DFT results

Formula & Space group & Method & Au 5d contribution to N(EF) in states per eV per Au atom & Ga 4s contribution to N(EF) in states per eV per Ga atom & Ga 4p contribution to N(EF) in states per eV per Ga atom \\
\hline
Mg2Au8Ga intermetallic & #71 & r2SCAN & 0.062 & 0.10 & 0.35 \\